DFT-r2SCAN run on LN-type ZnSnO3 finished: volume of the conventional unit cell (hexagonal axes) = 337.8 Å³, number of formula units Z = 6